Calculated properties

[r²SCAN with HSE06 band edges] half-Heusler ScNiSb (F-43m), Ni vacancy, in the growth that favours it most: defect formation energy ΔH_D,q (q = 0, E_F = E_V) = 0.34 eV
[DFT (r2SCAN)] B2Ca2O7Si (P-42_1m): ⟨V_Bader⟩(Ca) = 11.1 Å^3, ⟨V_Bader⟩(Si) = 2.7 Å^3, ⟨V_Bader⟩(B) = 1.2 Å^3, ⟨V_Bader⟩(O) = 13.4 Å^3
[r²SCAN+U] CrO6SbY (P-31c): pressure derivative of the band gap = 0.1 meV/GPa, calculated band gap volume deformation potential = -0.02 eV, calculated a_V (lowest direct gap) = -0.23 eV, normalized volume derivative of the magnetic moment, (V/M)(dM/dV) = 0.38, bulk modulus −V(∂P/∂V) = 161 GPa
[DFT (r2SCAN)] Ca2O6PaTm (R3): E(VB) − E(VB−1) = 0.05 eV